Computed values

## Lu6MnAs2 (space group P-62m, No. 189)
DFT (r2SCAN) results
remark: another spin order may be lower
total spin moment per formula unit: 1.00 μB

## TaAl (space group Cmmm, No. 65)
DFT (r2SCAN) results
total spin moment per formula unit: 0.00 μB

## LiCuF4 (space group P2_12_12, No. 18)
DFT (r2SCAN) results
total spin moment per formula unit: 0.00 μB

## TaCrMo4C4 (space group P2/m, No. 10)
HSE12 results
remark: another spin order may be lower
total spin moment per formula unit: 2.14 μB

## Gd2Al3 (space group Fdd2)
DFT (r2SCAN) results
total spin moment per formula unit: 15.73 μB

## Ca6MoO8 (space group I4/mmm, No. 139)
r2SCAN+U results
total spin moment per formula unit: 0.00 μB

## La2CuTi2O8 (space group Cmmm, No. 65)
hybrid DFT (HSE06) results
total spin moment per formula unit: 0.00 μB

## pyrochlore Dy2Ti2O7
DFT (r2SCAN) results
remark: 4f moments left out
total spin moment per formula unit: 0.00 μB

## NbNiIrGa (space group I-4m2, No. 119)
DFT (r2SCAN) results
total spin moment per formula unit: 0.99 μB

## Ba3Ag4 (space group R-3)
r2SCAN+rVV10 results
total spin moment per formula unit: 0.00 μB

## Na3LaO3 (space group Pm-3m, No. 221)
DFT (r2SCAN) results
total spin moment per formula unit: 0.00 μB

## RaSr2PbTe4 (space group Cmmm, No. 65)
r2SCAN+rVV10 results
total spin moment per formula unit: 0.00 μB

## Na3SrTa4O12 (space group Im-3, No. 204)
DFT (r2SCAN) results
total spin moment per formula unit: 0.00 μB

## Sr2Th2GeSe3 (space group I4/mmm, No. 139)
DFT (r2SCAN) results
total spin moment per formula unit: 0.00 μB

## antiperovskite Sc3PbB
r2SCAN+rVV10 results
total spin moment per formula unit: 0.00 μB

## NbBr5 (space group C2/m)
r2SCAN+D4 results
total spin moment per formula unit: 0.00 μB

## PtTcP8F24 (space group P-43m)
r2SCAN+rVV10 results
remark: the magnetic order is undecided
total spin moment per formula unit: 3.00 μB

## CsSb4O6I (space group P6/mmm, No. 191)
HSE06+D3 results
total spin moment per formula unit: 0.00 μB

## MnAs2 (space group Pnnm, No. 58)
optB86b-vdW results
remark: other calculations of this phase find no net moment
total spin moment per formula unit: 1.00 μB

## monoclinic Ni3Se4
DFT (r2SCAN) results
total spin moment per formula unit: 0.39 μB

## ErCr4Al8 (space group I4/mmm, No. 139)
DFT (r2SCAN) results
remark: 4f moments left out
total spin moment per formula unit: 0.00 μB

## Ag4RuO5 (space group P-1)
hybrid DFT (HSE06) results
total spin moment per formula unit: 0.00 μB

## MnGe2Te4 (space group R-3m, No. 166)
r2SCAN+rVV10 results
total spin moment per formula unit: 0.00 μB

## SrFe2OS2 (space group Pmmn, No. 59)
DFT (r2SCAN) results
total spin moment per formula unit: 0.00 μB

## Tl2SiF6 (space group Fm-3m, No. 225)
DFT (r2SCAN) results
total spin moment per formula unit: 0.00 μB

## FeOsO4 (space group I41md)
r2SCANh results
total spin moment per formula unit: 0.00 μB

## Mn4Au5Sn4 (space group P-43m, No. 215)
DFT (r2SCAN) results
total spin moment per formula unit: 17.32 μB

## EuCuAl (space group Amm2, No. 38)
PBE+U results
remark: another spin order may be lower
total spin moment per formula unit: 7.27 μB

## Na2AsSe2S (space group C2/m)
vdW-DF3-opt2 results
total spin moment per formula unit: 0.00 μB

## CoCuZnAl (space group Cmm2, No. 35)
r2SCAN+rVV10 results
remark: another spin order may be lower
total spin moment per formula unit: 0.73 μB

## Bi4GeTe7 (space group P-3m1)
vdW-DF-cx results
total spin moment per formula unit: 0.00 μB

## Cs2PbI6 (space group Fm-3m, No. 225)
r2SCAN+rVV10 results
total spin moment per formula unit: 0.00 μB